Calculated properties

- LaIr₂SnAs (P4/nmm): DFT (r2SCAN) EFG tensor eigenvalue Vzz for As -4.88 ×10²¹ V/m², EFG asymmetry parameter η at the As site 0.00, absolute value of eQV_zz/h at the arsenic nucleus 36.7 MHz, highest nuclear quadrupole resonance frequency of arsenic 18.4 MHz
- FrK₅Br₆ (C2/m): r²SCAN+rVV10 EFG tensor eigenvalue Vzz for Fr 2.40 ×10²¹ V/m², EFG asymmetry parameter η at the Fr site 0.15
- VMoCr₂ (P4/mmm): DFT (r2SCAN) EFG tensor eigenvalue Vzz for V 0.03 ×10²¹ V/m², EFG tensor eigenvalue Vzz for Mo -0.05 ×10²¹ V/m², EFG asymmetry parameter η at the Mo site 0.00, absolute value of eQV_zz/h at the molybdenum nucleus 0.028 MHz, highest nuclear quadrupole resonance frequency of molybdenum 0.009 MHz, EFG tensor eigenvalue Vzz for Cr -0.12 ×10²¹ V/m²
- CrNiP (Pnma): DFT (r2SCAN) EFG tensor eigenvalue Vzz for Cr -1.14 ×10²¹ V/m², EFG asymmetry parameter η at the Cr site 0.14, absolute value of eQV_zz/h at the chromium nucleus 4.13 MHz, highest nuclear quadrupole resonance frequency of chromium 2.07 MHz, EFG tensor eigenvalue Vzz for Ni 0.81 ×10²¹ V/m², EFG asymmetry parameter η at the Ni site 0.06
- Fr₂KSbI₆ (Fm3̄m): r²SCAN+rVV10 EFG tensor eigenvalue Vzz for Fr 0.00 ×10²¹ V/m², EFG tensor eigenvalue Vzz for K 0.00 ×10²¹ V/m², EFG tensor eigenvalue Vzz for Sb 0.00 ×10²¹ V/m², EFG tensor eigenvalue Vzz for I 36.1 ×10²¹ V/m², EFG asymmetry parameter η at the I site 0.00, absolute value of eQV_zz/h at the iodine nucleus 601 MHz
- NaVTeO5 (P21/c): DFT (r2SCAN) EFG tensor eigenvalue Vzz for Na -0.35 ×10²¹ V/m², EFG asymmetry parameter η at the Na site 0.98, absolute value of eQV_zz/h at the sodium nucleus 0.874 MHz, highest nuclear quadrupole resonance frequency of sodium 0.503 MHz, EFG tensor eigenvalue Vzz for V 2.65 ×10²¹ V/m², EFG asymmetry parameter η at the V site 0.84
- Ti₂PtCu (P2₁/m): DFT (r2SCAN) EFG tensor eigenvalue Vzz for Cu 0.31 ×10²¹ V/m², EFG asymmetry parameter η at the Cu site 0.04, absolute value of eQV_zz/h at the copper nucleus 1.66 MHz, highest nuclear quadrupole resonance frequency of copper 0.829 MHz
- BiTa(P₂O₇)₂ (P2₁/c): DFT (r2SCAN) EFG tensor eigenvalue Vzz for Bi 19.0 ×10²¹ V/m², EFG asymmetry parameter η at the Bi site 0.58, absolute value of eQV_zz/h at the bismuth nucleus 194 MHz, highest nuclear quadrupole resonance frequency of bismuth 31.4 MHz, EFG tensor eigenvalue Vzz for Ta -17.5 ×10²¹ V/m², EFG asymmetry parameter η at the Ta site 0.11
- Hg2UF6 (P-31m): r²SCAN+rVV10 EFG tensor eigenvalue Vzz for F 4.29 ×10²¹ V/m², EFG asymmetry parameter η at the F site 0.24
- ZrRh2In2 (P-3m1): DFT (r2SCAN) EFG tensor eigenvalue Vzz for In -11.7 ×10²¹ V/m², EFG asymmetry parameter η at the In site 0.00, absolute value of eQV_zz/h at the indium nucleus 219 MHz, highest nuclear quadrupole resonance frequency of indium 36.6 MHz
- RbK₃Cu₂P₂ (Pm): r²SCAN+rVV10 EFG tensor eigenvalue Vzz for Rb -4.19 ×10²¹ V/m², EFG asymmetry parameter η at the Rb site 0.32, absolute value of eQV_zz/h at the rubidium nucleus 13.5 MHz, highest nuclear quadrupole resonance frequency of rubidium 6.87 MHz, EFG tensor eigenvalue Vzz for Cu -10.2 ×10²¹ V/m², EFG asymmetry parameter η at the Cu site 0.02
- CsSeO₃F (P2₁/c): DFT (r2SCAN) EFG tensor eigenvalue Vzz for F 21.2 ×10²¹ V/m², EFG asymmetry parameter η at the F site 0.01